crystal & symmetry & theory & result \\
\hline
RbMg$_{3}$CdP$_{3}$ & Pmm2, #25 & GGA-PBEsol & CBM effective mass 0.37 m_e \\
C4H2BrIN2 & Pnma & r2SCAN+rVV10 & conduction-band effective mass along b 2.1 m_e; effective electron mass in the a direction 2.2 m_e; effective electron mass in the c direction 38 m_e \\
AlTi2O5 & Cmcm & r2SCAN+U & ratio of bulk to shear moduli (K/G) 2.41; longitudinal sound velocity 8.99 km/s; speed of sound (transverse waves) 4.65 km/s; average sound velocity 5.20 km/s; Θ$_{D}$ 698 K; κ$_{ph}$,min 2.1 W m⁻¹ K⁻¹ \\
Hg3Ga4I4 & C2/m & r2SCAN+rVV10 & mean energy of the filled iodine 5p states measured from the Fermi level -3.44 eV \\